First-principles data

## C10H22O4 [P2_1/c]
DFT-HSE06 results
calculated VBM–CBM gap: 7.4 eV